{"formula": "zirconium sulfate (Zr(SO4)2)", "sg": "Pnma", "xc": "r²SCAN", "constant-volume heat capacity (Cv, 50 K) [J/(mol K)]": 28, "constant-volume heat capacity (Cv, 100 K) [J/(mol K)]": 72, "constant-volume heat capacity (Cv, 200 K) [J/(mol K)]": 133, "constant-volume heat capacity (Cv, 298 K) [J/(mol K)]": 172, "constant-volume heat capacity (Cv, 600 K) [J/(mol K)]": 232, "constant-volume heat capacity (Cv, 1000 K) [J/(mol K)]": 256, "experiment": "heat capacity = 41 cal/(mol K) (single crystal, 298.15 K)"}
{"formula": "AlGeTe", "sg": "R3̄m", "xc": "r2SCAN+rVV10", "constant-volume heat capacity (Cv, 50 K) [J/(mol K)]": 24.3, "constant-volume heat capacity (Cv, 100 K) [J/(mol K)]": 43.5, "constant-volume heat capacity (Cv, 200 K) [J/(mol K)]": 62.1, "constant-volume heat capacity (Cv, 298 K) [J/(mol K)]": 68.4, "constant-volume heat capacity (Cv, 600 K) [J/(mol K)]": 73.2, "constant-volume heat capacity (Cv, 1000 K) [J/(mol K)]": 74.1}
{"formula": "tetragonal TiSnO₃", "xc": "r²SCAN", "constant-volume heat capacity (Cv, 50 K) [J/(mol K)]": 22.5, "constant-volume heat capacity (Cv, 100 K) [J/(mol K)]": 49.0, "constant-volume heat capacity (Cv, 200 K) [J/(mol K)]": 83.5, "constant-volume heat capacity (Cv, 298 K) [J/(mol K)]": 100.0, "constant-volume heat capacity (Cv, 600 K) [J/(mol K)]": 117.0, "constant-volume heat capacity (Cv, 1000 K) [J/(mol K)]": 121.5}
{"formula": "Ba₄OBr₆", "sg": "P6₃mc", "xc": "r2SCAN+rVV10", "constant-volume heat capacity (Cv, 50 K) [J/(mol K)]": 151, "constant-volume heat capacity (Cv, 100 K) [J/(mol K)]": 221, "constant-volume heat capacity (Cv, 200 K) [J/(mol K)]": 256, "constant-volume heat capacity (Cv, 298 K) [J/(mol K)]": 266, "constant-volume heat capacity (Cv, 600 K) [J/(mol K)]": 272, "constant-volume heat capacity (Cv, 1000 K) [J/(mol K)]": 274}
{"formula": "Ba₂EuNbO₆", "sg": "C2/c", "xc": "r²SCAN", "constant-volume heat capacity (Cv, 50 K) [J/(mol K)]": 58, "constant-volume heat capacity (Cv, 100 K) [J/(mol K)]": 119, "constant-volume heat capacity (Cv, 200 K) [J/(mol K)]": 183, "constant-volume heat capacity (Cv, 298 K) [J/(mol K)]": 212, "constant-volume heat capacity (Cv, 600 K) [J/(mol K)]": 238, "constant-volume heat capacity (Cv, 1000 K) [J/(mol K)]": 245}
{"formula": "lead sulfite (PbSO3)", "sg": "P2₁/m", "xc": "r²SCAN", "constant-volume heat capacity (Cv, 50 K) [J/(mol K)]": 33.0, "constant-volume heat capacity (Cv, 100 K) [J/(mol K)]": 57.5, "constant-volume heat capacity (Cv, 200 K) [J/(mol K)]": 79.5, "constant-volume heat capacity (Cv, 298 K) [J/(mol K)]": 93.5, "constant-volume heat capacity (Cv, 600 K) [J/(mol K)]": 113.0, "constant-volume heat capacity (Cv, 1000 K) [J/(mol K)]": 120.0}
{"formula": "NaBaPdH₃", "sg": "P6₃/mmc", "xc": "r²SCAN", "constant-volume heat capacity (Cv, 50 K) [J/(mol K)]": 41.4, "constant-volume heat capacity (Cv, 100 K) [J/(mol K)]": 67.8, "constant-volume heat capacity (Cv, 200 K) [J/(mol K)]": 94.8, "constant-volume heat capacity (Cv, 298 K) [J/(mol K)]": 108.6, "constant-volume heat capacity (Cv, 600 K) [J/(mol K)]": 129.6, "constant-volume heat capacity (Cv, 1000 K) [J/(mol K)]": 140.4}
{"formula": "LiSi₂B", "sg": "P4₂/nmc", "xc": "r²SCAN", "constant-volume heat capacity (Cv, 50 K) [J/(mol K)]": 3.2, "constant-volume heat capacity (Cv, 100 K) [J/(mol K)]": 21.2, "constant-volume heat capacity (Cv, 200 K) [J/(mol K)]": 55.2, "constant-volume heat capacity (Cv, 298 K) [J/(mol K)]": 73.6, "constant-volume heat capacity (Cv, 600 K) [J/(mol K)]": 91.6, "constant-volume heat capacity (Cv, 1000 K) [J/(mol K)]": 96.8}
{"formula": "lithium pyrosilicate (Li6Si2O7)", "sg": "P4̄2₁m", "xc": "r²SCAN", "constant-volume heat capacity (Cv, 50 K) [J/(mol K)]": 18, "constant-volume heat capacity (Cv, 100 K) [J/(mol K)]": 75, "constant-volume heat capacity (Cv, 200 K) [J/(mol K)]": 184, "constant-volume heat capacity (Cv, 298 K) [J/(mol K)]": 250, "constant-volume heat capacity (Cv, 600 K) [J/(mol K)]": 332, "constant-volume heat capacity (Cv, 1000 K) [J/(mol K)]": 357}
{"formula": "CsVN₂", "sg": "Fd3̄m", "xc": "r²SCAN", "constant-volume heat capacity (Cv, 50 K) [J/(mol K)]": 22.8, "constant-volume heat capacity (Cv, 100 K) [J/(mol K)]": 42.0, "constant-volume heat capacity (Cv, 200 K) [J/(mol K)]": 65.6, "constant-volume heat capacity (Cv, 298 K) [J/(mol K)]": 78.4, "constant-volume heat capacity (Cv, 600 K) [J/(mol K)]": 92.4, "constant-volume heat capacity (Cv, 1000 K) [J/(mol K)]": 96.8}
{"formula": "CoSb2-type iridium pernitride (IrN2)", "xc": "r²SCAN", "constant-volume heat capacity (Cv, 50 K) [J/(mol K)]": 3.6, "constant-volume heat capacity (Cv, 100 K) [J/(mol K)]": 13.8, "constant-volume heat capacity (Cv, 200 K) [J/(mol K)]": 30.6, "constant-volume heat capacity (Cv, 298 K) [J/(mol K)]": 44.7, "constant-volume heat capacity (Cv, 600 K) [J/(mol K)]": 64.2, "constant-volume heat capacity (Cv, 1000 K) [J/(mol K)]": 70.5}
{"formula": "MoSI", "sg": "F4̄3m", "xc": "r²SCAN", "constant-volume heat capacity (Cv, 50 K) [J/(mol K)]": 19.5, "constant-volume heat capacity (Cv, 100 K) [J/(mol K)]": 39.6, "constant-volume heat capacity (Cv, 200 K) [J/(mol K)]": 59.7, "constant-volume heat capacity (Cv, 298 K) [J/(mol K)]": 66.9, "constant-volume heat capacity (Cv, 600 K) [J/(mol K)]": 72.6, "constant-volume heat capacity (Cv, 1000 K) [J/(mol K)]": 74.1}
{"formula": "La₂HfO₅", "sg": "Cmcm", "xc": "r²SCAN", "constant-volume heat capacity (Cv, 50 K) [J/(mol K)]": 33.6, "constant-volume heat capacity (Cv, 100 K) [J/(mol K)]": 80.8, "constant-volume heat capacity (Cv, 200 K) [J/(mol K)]": 138.4, "constant-volume heat capacity (Cv, 298 K) [J/(mol K)]": 164.8, "constant-volume heat capacity (Cv, 600 K) [J/(mol K)]": 189.6, "constant-volume heat capacity (Cv, 1000 K) [J/(mol K)]": 196.0}
{"formula": "IrTe6I3", "sg": "R-3c", "xc": "r2SCAN+rVV10", "constant-volume heat capacity (Cv, 50 K) [J/(mol K)]": 129, "constant-volume heat capacity (Cv, 100 K) [J/(mol K)]": 203, "constant-volume heat capacity (Cv, 200 K) [J/(mol K)]": 236, "constant-volume heat capacity (Cv, 298 K) [J/(mol K)]": 243, "constant-volume heat capacity (Cv, 600 K) [J/(mol K)]": 248, "constant-volume heat capacity (Cv, 1000 K) [J/(mol K)]": 249}
{"formula": "gamma′-tetrairon nitride (Fe4N)", "sg": "Pm3̄m", "xc": "r²SCAN", "constant-volume heat capacity (Cv, 50 K) [J/(mol K)]": 23.0, "constant-volume heat capacity (Cv, 100 K) [J/(mol K)]": 58.0, "constant-volume heat capacity (Cv, 200 K) [J/(mol K)]": 90.0, "constant-volume heat capacity (Cv, 298 K) [J/(mol K)]": 104.0, "constant-volume heat capacity (Cv, 600 K) [J/(mol K)]": 118.0, "constant-volume heat capacity (Cv, 1000 K) [J/(mol K)]": 122.0, "experiment": "heat capacity = 122.59 J/(mol K) (298.15 K)"}
{"formula": "Sr₃Cu₂Fe₂O₅S₂", "sg": "I4/mmm", "xc": "r²SCAN", "constant-volume heat capacity (Cv, 50 K) [J/(mol K)]": 78, "constant-volume heat capacity (Cv, 100 K) [J/(mol K)]": 171, "constant-volume heat capacity (Cv, 200 K) [J/(mol K)]": 266, "constant-volume heat capacity (Cv, 298 K) [J/(mol K)]": 304, "constant-volume heat capacity (Cv, 600 K) [J/(mol K)]": 336, "constant-volume heat capacity (Cv, 1000 K) [J/(mol K)]": 344}
{"formula": "titanium trialuminide (TiAl3)", "sg": "I4/mmm", "xc": "r²SCAN", "constant-volume heat capacity (Cv, 50 K) [J/(mol K)]": 6.4, "constant-volume heat capacity (Cv, 100 K) [J/(mol K)]": 35.6, "constant-volume heat capacity (Cv, 200 K) [J/(mol K)]": 73.6, "constant-volume heat capacity (Cv, 298 K) [J/(mol K)]": 86.4, "constant-volume heat capacity (Cv, 600 K) [J/(mol K)]": 96.4, "constant-volume heat capacity (Cv, 1000 K) [J/(mol K)]": 98.4}
{"formula": "Y4N2Te2S", "sg": "C2/m", "xc": "r²SCAN", "constant-volume heat capacity (Cv, 50 K) [J/(mol K)]": 60.3, "constant-volume heat capacity (Cv, 100 K) [J/(mol K)]": 124.2, "constant-volume heat capacity (Cv, 200 K) [J/(mol K)]": 178.2, "constant-volume heat capacity (Cv, 298 K) [J/(mol K)]": 198.9, "constant-volume heat capacity (Cv, 600 K) [J/(mol K)]": 216.9, "constant-volume heat capacity (Cv, 1000 K) [J/(mol K)]": 221.4}
{"formula": "KVOF₄", "sg": "P2₁/c", "xc": "r²SCAN", "constant-volume heat capacity (Cv, 50 K) [J/(mol K)]": 40.6, "constant-volume heat capacity (Cv, 100 K) [J/(mol K)]": 79.1, "constant-volume heat capacity (Cv, 200 K) [J/(mol K)]": 120.4, "constant-volume heat capacity (Cv, 298 K) [J/(mol K)]": 140.7, "constant-volume heat capacity (Cv, 600 K) [J/(mol K)]": 163.1, "constant-volume heat capacity (Cv, 1000 K) [J/(mol K)]": 170.1}
{"formula": "Ba2HfTiN4", "sg": "P4mm", "xc": "r²SCAN", "constant-volume heat capacity (Cv, 50 K) [J/(mol K)]": 41.6, "constant-volume heat capacity (Cv, 100 K) [J/(mol K)]": 84.0, "constant-volume heat capacity (Cv, 200 K) [J/(mol K)]": 135.2, "constant-volume heat capacity (Cv, 298 K) [J/(mol K)]": 161.6, "constant-volume heat capacity (Cv, 600 K) [J/(mol K)]": 187.2, "constant-volume heat capacity (Cv, 1000 K) [J/(mol K)]": 195.2}
{"formula": "EuBi₂S₄", "sg": "Pnma", "xc": "r²SCAN", "constant-volume heat capacity (Cv, 50 K) [J/(mol K)]": 70.7, "constant-volume heat capacity (Cv, 100 K) [J/(mol K)]": 122.5, "constant-volume heat capacity (Cv, 200 K) [J/(mol K)]": 157.5, "constant-volume heat capacity (Cv, 298 K) [J/(mol K)]": 166.6, "constant-volume heat capacity (Cv, 600 K) [J/(mol K)]": 172.2, "constant-volume heat capacity (Cv, 1000 K) [J/(mol K)]": 173.6}
{"formula": "Cs₄USe₅", "sg": "I4", "xc": "r2SCAN+rVV10", "constant-volume heat capacity (Cv, 50 K) [J/(mol K)]": 153, "constant-volume heat capacity (Cv, 100 K) [J/(mol K)]": 210, "constant-volume heat capacity (Cv, 200 K) [J/(mol K)]": 238, "constant-volume heat capacity (Cv, 298 K) [J/(mol K)]": 244, "constant-volume heat capacity (Cv, 600 K) [J/(mol K)]": 248, "constant-volume heat capacity (Cv, 1000 K) [J/(mol K)]": 249}
{"formula": "tin(IV) selenite (Sn(SeO3)2)", "sg": "P2₁/c", "xc": "r²SCAN", "constant-volume heat capacity (Cv, 50 K) [J/(mol K)]": 36.9, "constant-volume heat capacity (Cv, 100 K) [J/(mol K)]": 80.1, "constant-volume heat capacity (Cv, 200 K) [J/(mol K)]": 135.9, "constant-volume heat capacity (Cv, 298 K) [J/(mol K)]": 167.4, "constant-volume heat capacity (Cv, 600 K) [J/(mol K)]": 205.2, "constant-volume heat capacity (Cv, 1000 K) [J/(mol K)]": 216.9}
{"formula": "rhombohedral perovskite lanthanum chromite (LaCrO3)", "xc": "r2SCAN+U", "constant-volume heat capacity (Cv, 50 K) [J/(mol K)]": 15.5, "constant-volume heat capacity (Cv, 100 K) [J/(mol K)]": 41.0, "constant-volume heat capacity (Cv, 200 K) [J/(mol K)]": 78.5, "constant-volume heat capacity (Cv, 298 K) [J/(mol K)]": 97.5, "constant-volume heat capacity (Cv, 600 K) [J/(mol K)]": 116.5, "constant-volume heat capacity (Cv, 1000 K) [J/(mol K)]": 121.5, "experiment": "LaCrO3 (Pnma): heat capacity = 115.3 J/(mol K) (300 K)"}